Computed values

Sr3EuIrO6 (No. 167)
functional: r²SCAN shifted to the HSE06 gap
calculated absorption onset energy minus bandgap: 0.02 eV
direct absorption onset at α = 10 μm⁻¹: 2.22 eV
limiting efficiency of a 0.5-micrometre-thick solar cell based on the direct absorption spectrum: 25.1 %

BaHoAuTe3 (Cmcm)
functional: r²SCAN+rVV10 shifted to the HSE06 gap
remark: 4f levels left out
calculated absorption onset energy minus bandgap: 0.71 eV
direct absorption onset at α = 10 μm⁻¹: 2.81 eV
α_direct at λ = 589 nm: 3.7 per μm
limiting efficiency of a 0.5-micrometre-thick solar cell based on the direct absorption spectrum: 18.5 %

Ca4Bi2O (I4/mmm)
functional: r²SCAN+rVV10 shifted to the HSE06 gap
calculated absorption onset energy minus bandgap: 0.32 eV
direct absorption onset at α = 10 μm⁻¹: 2.18 eV
α_direct at λ = 589 nm: 6.7 per μm
limiting efficiency of a 0.5-micrometre-thick solar cell based on the direct absorption spectrum: 21.7 %

Tl3Bi3NpS8 (R-3m)
functional: r²SCAN+rVV10 shifted to the HSE06 gap
calculated absorption onset energy minus bandgap: 0.49 eV
direct absorption onset at α = 10 μm⁻¹: 2.49 eV
α_direct at λ = 589 nm: 3.6 per μm
limiting efficiency of a 0.5-micrometre-thick solar cell based on the direct absorption spectrum: 20.2 %

KPuMo2O8 (No. 164)
functional: r²SCAN shifted to the HSE06 gap
calculated absorption onset energy minus bandgap: 0.15 eV
direct absorption onset at α = 10 μm⁻¹: 2.97 eV
α_direct at λ = 589 nm: 0.00 per μm
limiting efficiency of a 0.5-micrometre-thick solar cell based on the direct absorption spectrum: 8.2 %

CeSnAsN (No. 166)
functional: r²SCAN+rVV10 shifted to the HSE06 gap
calculated absorption onset energy minus bandgap: 0.09 eV
direct absorption onset at α = 10 μm⁻¹: 1.12 eV
α_direct at λ = 589 nm: 45 per μm
limiting efficiency of a 0.5-micrometre-thick solar cell based on the direct absorption spectrum: 19.6 %

Ba2BeAs2 (No. 72)
functional: r²SCAN+rVV10 shifted to the HSE06 gap
calculated absorption onset energy minus bandgap: 0.11 eV
direct absorption onset at α = 10 μm⁻¹: 2.15 eV
α_direct at λ = 589 nm: 8.7 per μm
limiting efficiency of a 0.5-micrometre-thick solar cell based on the direct absorption spectrum: 28.2 %

PbSCl (No. 12)
functional: r²SCAN+rVV10 shifted to the HSE06 gap
calculated absorption onset energy minus bandgap: 0.08 eV
direct absorption onset at α = 10 μm⁻¹: 2.95 eV
α_direct at λ = 589 nm: 0.00 per μm
limiting efficiency of a 0.5-micrometre-thick solar cell based on the direct absorption spectrum: 16.3 %

Ti3SeBr4Cl3 (No. 143)
functional: r²SCAN+U+rVV10 shifted to the HSE06 gap
calculated absorption onset energy minus bandgap: 0.14 eV
direct absorption onset at α = 10 μm⁻¹: 2.53 eV
α_direct at λ = 589 nm: 0.00 per μm
limiting efficiency of a 0.5-micrometre-thick solar cell based on the direct absorption spectrum: 13.1 %

RbPaSeS2 (P4/mmm)
functional: r²SCAN+rVV10 shifted to the HSE06 gap
calculated absorption onset energy minus bandgap: 0.02 eV
direct absorption onset at α = 10 μm⁻¹: 1.95 eV
α_direct at λ = 589 nm: 29 per μm
limiting efficiency of a 0.5-micrometre-thick solar cell based on the direct absorption spectrum: 25.1 %

HfSnS3 (No. 62)
functional: r²SCAN+rVV10 shifted to the HSE06 gap
calculated absorption onset energy minus bandgap: 0.49 eV
direct absorption onset at α = 10 μm⁻¹: 2.92 eV
α_direct at λ = 589 nm: 0.80 per μm
limiting efficiency of a 0.5-micrometre-thick solar cell based on the direct absorption spectrum: 17.2 %

SmPN3 (No. 15)
functional: r²SCAN shifted to the HSE06 gap
remark: 4f levels left out
calculated absorption onset energy minus bandgap: 0.43 eV
direct absorption onset at α = 10 μm⁻¹: 3.81 eV
α_direct at λ = 589 nm: 0.00 per μm
limiting efficiency of a 0.5-micrometre-thick solar cell based on the direct absorption spectrum: 9.3 %